Ni<sub>3</sub>Ir (Cmmm)
functional: r²SCAN
bare conduction-electron plasma energy E<sub>p</sub>: 6.24 eV
minimum unscreened plasma energy over polarizations: 5.59 eV
energy of the lowest-lying plasmon: 16.42 eV
negative of the ratio of the real to the imaginary part of the permittivity at 633 nm: 0.48
fraction of incident sunlight absorbed by an opaque specimen: 26 %
fraction of daylight transmitted by a 10-nm-thick film: 14 %

Yb<sub>3</sub>Ge<sub>8</sub> (P-1)
functional: r²SCAN
bare conduction-electron plasma energy E<sub>p</sub>: 1.79 eV
minimum unscreened plasma energy over polarizations: 1.58 eV
energy of the lowest-lying plasmon: 15.55 eV
fraction of incident sunlight absorbed by an opaque specimen: 49 %
fraction of daylight transmitted by a 10-nm-thick film: 22 %
spectral width of the indefinite-permittivity range: 0.00 eV

Na<sub>2</sub>Po<sub>5</sub> (C2/m)
functional: r²SCAN+rVV10
bare conduction-electron plasma energy E<sub>p</sub>: 3.80 eV
minimum unscreened plasma energy over polarizations: 1.73 eV
energy of the lowest-lying plasmon: 13.06 eV
fraction of incident sunlight absorbed by an opaque specimen: 46 %
spectral width of the indefinite-permittivity range: 1.40 eV

Pd<sub>8</sub>Bi<sub>4</sub>Se (Pmm2)
functional: r²SCAN
bare conduction-electron plasma energy E<sub>p</sub>: 3.19 eV
minimum unscreened plasma energy over polarizations: 1.82 eV
energy of the lowest-lying plasmon: 13.13 eV
negative of the ratio of the real to the imaginary part of the permittivity at 633 nm: 0.34
fraction of incident sunlight absorbed by an opaque specimen: 35 %
fraction of daylight transmitted by a 10-nm-thick film: 23 %